With the study of doping limits (r²SCAN+rVV10, against HSE06's band edges), we obtain for BiAgP2S6 in P-1 an n-type doping limit (E_CBM − EF) of 0.33 eV.
Calculations on Nb2CaO4 in Pbcn with the study of doping limits (r²SCAN, against HSE06's band edges) yield an n-type doping limit (E_CBM − EF) of 0.66 eV.
With the study of doping limits (r²SCAN, against HSE06's band edges), we obtain for ZnLiPS4 in I-4 an n-type doping limit (E_CBM − EF) of 1.90 eV, a p-type Fermi level limit above Ev of 0.89 eV and a higher of the two doping limits, each measured into the gap from its band edge of 1.90 eV.
Calculations on Ba2GeP2 in P2_1/c with the study of doping limits (r²SCAN+rVV10, against HSE06's band edges) yield an n-type doping limit (E_CBM − EF) of -0.54 eV and a p-type Fermi level limit above Ev of -0.17 eV.
Calculations on GeSeS in P2_1/c with the study of doping limits (r²SCAN+rVV10, against HSE06's band edges) yield an n-type doping limit (E_CBM − EF) of -0.23 eV, a p-type Fermi level limit above Ev of -0.05 eV and a doping limit (lesser of n-type and p-type) of -0.23 eV.
With the study of doping limits (r²SCAN, against HSE06's band edges), we obtain for BeAg2SiS4 in I-4 an n-type doping limit (E_CBM − EF) of 1.67 eV, a p-type Fermi level limit above Ev of 0.20 eV and a doping limit (lesser of n-type and p-type) of 0.20 eV.
Calculations on Na2KSb in Fm-3m with the study of doping limits (r²SCAN, against HSE06's band edges) yield an n-type doping limit (E_CBM − EF) of 0.40 eV and a p-type Fermi level limit above Ev of -0.52 eV.
With the study of doping limits (r²SCAN+rVV10, against HSE06's band edges), we obtain for Ga2Mg2Se5 in P-3m1 an n-type doping limit (E_CBM − EF) of 0.14 eV and a p-type Fermi level limit above Ev of 0.15 eV.